DFT results

1. Al2FeTa in Pmm2: r2SCAN unit cell volume 1145 Å³, number of atoms in the cell 80
2. ReLiNa2K2O6 in C2/m: r2SCAN unit cell volume (Z = 2) 317.8 Å³